At the PET-OMAD-S (machine-learned potential) level, Be [P63/mmc] (at 1.5 GPa) shows a S(298.15 K) of 8.725 J/(mol K). In experiments on Be (P63/mmc) at ambient pressure, the standard entropy is 2.28 cal/(mol K).
At the PBEsol level, CdMgTe2 [P3m1] shows a S(298.15 K) of 173.96 J/(mol K).
According to PET-OMAD-S (machine-learned potential), Ga$_2$BP$_3$ [P3m1, no. 156] has a S(298.15 K) of 131.64 J/(mol K).
At the PET-OMAD-S (machine-learned potential) level, NiAs-type PtSn [P6$_3$/mmc, no. 194] shows a S(298.15 K) of 83.16 J/(mol K).
According to PET-OMAD-S (machine-learned potential), α-Mg$_3$Sb$_2$ (at 3 GPa) has a S(298.15 K) of 174.75 J/(mol K). In experiments on Mg3Sb2 (P-3m1) at ambient pressure, the standard entropy is 136.7 J/(mol K) (298 K).
According to PBEsol, HfNbC$_2$ [P4/mmm, no. 123] has a S(298.15 K) of 73.16 J/(mol K).
According to PBEsol, AgCuAl [P3m1, no. 156] has a S(298.15 K) of 106.20 J/(mol K).
At the PET-OMAD-S (machine-learned potential) level, CaZn$_2$P$_2$ [P$\bar{3}$m1, no. 164] shows a S(298.15 K) of 149.85 J/(mol K).